crystal	space group	method	magnetic moment per formula unit [μB]
rhombohedral Ir$_{4}$Hf$_{3}$Mg	R$\bar{3}$m, No. 166	DFT (r2SCAN)	1.33
cubic Ba$_{3}$Li	Pm$\bar{3}$m, No. 221	DFT (r2SCAN)	0.35
hexagonal ZrCa$_{3}$O$_{5}$	P6$_{3}$/mmc, No. 194	DFT (r2SCAN)	0.00
tetragonal Pb$_{2}$Zr$_{3}$H$_{4}$	I4/mmm, No. 139	DFT (r2SCAN)	0.00